Computed values

monoclinic rubidium tungstate [C2/m], (001) slab, terminated by O over O and Rb; r²SCAN; filled surface-state level above E_v 0.11 eV; direction-averaged surface stress (tensile positive) 0.4 N/m
monoclinic MgZn₂As₂O₈ [P2₁/c], Mo_As; HSE06; donor level (0/+1) above E_v 3.83 eV; donor level (0/+1) below E_c 1.06 eV; acceptor level (-1/0) above E_v 4.65 eV; acceptor level (-1/0) below E_c 0.24 eV